{"compound": "LiCa3RuO6", "space_group": "R-3c", "method": "DFT-HSE06", "unit cell volume (hexagonal axes, Z = 6) [Å³]": 786.7}